DFT results

Calculations on As₂CaCu₂Eu [P3̄m1, No. 164] with HSE06 yield a calculated energy gap for one spin direction of 0.53 eV. With HSE06, we obtain for CsPdPu₂S₄ [Cmcm, No. 63] a calculated energy gap for one spin direction of 2.25 eV. With HSE06, we obtain for Ca2AlTiO6 [C2/m] a calculated energy gap for one spin direction of 5.28 eV. With HSE06, we obtain for Mn₂PuS₄ [Cmcm, No. 63] a calculated energy gap for one spin direction of 2.02 eV. Calculations on AcAg₂F₆ [C2/m, No. 12] with HSE06 yield a calculated energy gap for one spin direction of 4.74 eV. With HSE06, we obtain for BaF₁₂Rb₂Zn₃ [R3̄m, No. 166] a calculated energy gap for one spin direction of 8.18 eV. Calculations on CsCu₃F₁₂Na₄ [Im3̄, No. 204] with HSE06 yield a calculated energy gap for one spin direction of 5.67 eV. Calculations on Ca₂NiO₆Pt [P2₁/c, No. 14] with HSE06 yield a calculated energy gap for one spin direction of 3.52 eV. With HSE06, we obtain for F₄MnO₂ [P1̄, No. 2] a calculated energy gap for one spin direction of 5.12 eV. Calculations on CuF₉K₃Li₂ [P3̄m1, No. 164] with HSE06 yield a calculated energy gap for one spin direction of 4.51 eV. With HSE06, we obtain for AgPu₃S₈Tl₄ [R3̄m, No. 166] a calculated energy gap for one spin direction of 2.31 eV. With HSE06, we obtain for As₂Ca₆N [P2₁/c, No. 14] a calculated energy gap for one spin direction of 0.61 eV. With HSE06, we obtain for B₄CdO₁₂Sc₃ [R32, No. 155] a calculated energy gap for one spin direction of 5.60 eV. Calculations on FeH₈PuZn₂ [P3̄m1, No. 164] with HSE06 yield a calculated energy gap for one spin direction of 3.37 eV. With HSE06, we obtain for Eu2MgNbO6 [P21/c] a calculated energy gap for one spin direction of 5.33 eV. Calculations on Br₅MnTl₂ [P4/mmm, No. 123] with HSE06 yield a calculated energy gap for one spin direction of 3.72 eV.